formula, symmetry, method, result
Lu6 O12 Te1, No. 148, DFT (PBEsol), electron effective mass 0.63 m_e
As7 Re3, No. 229, DFT (r2SCAN), states at the Fermi level 0.58 per eV per atom